Calculated properties

SnSbTe2Cl (R3m); an independent-particle absorption spectrum (r2SCAN+rVV10, shifted to HSE06's gap); theoretical maximum solar cell efficiency for a film 100 nm thick 30.0 %; birefringence (λ = 589 nm) 1.149; n(589 nm) 5.59; calculated energy of the absorption threshold above the fundamental gap 0.02 eV